First-principles data

Ag2 Cd1 Se3 Si1 Te1 (Cm), pressure: 1 GPa by HSE -> longest Te bond length in the first coordination shell 2.813 angstrom, relative volume variation -1.996 %